Simulation summary

With PBE, we obtain for Rb2Ni3S4 [Fmmm] a magnetic moment of 0.00 μB per formula unit.
With LDA, we obtain for Fe3Co4Sn2 [P-3m1] (remark: another spin order may be lower) a magnetic moment of 12.69 μB per formula unit.
Calculations on CuRh2Te4 [C2/m] with r2SCAN yield a magnetic moment of 0.00 μB per formula unit.
Calculations on Y2Mn12P7 [P-6] with PBE (remark: other calculations of this phase find no net moment) yield a magnetic moment of 15.94 μB per formula unit.
With AM05+U, we obtain for CoNi2SO6 [R3] (remark: another spin order may be lower) a magnetic moment of 3.0 μB per formula unit.
Calculations on K2Sn2Si2O7 [P-3m1] with r2SCAN+rVV10 yield a magnetic moment of 0.00 μB per formula unit.
Calculations on Fe2NiTe2 [Ibam] with HSE06+D3(BJ) (remark: other calculations of this phase find no net moment) yield a magnetic moment of 7.79 μB per formula unit.
Calculations on Sr2Pt8As [Amm2] with r2SCAN yield a magnetic moment of 0.00 μB per formula unit.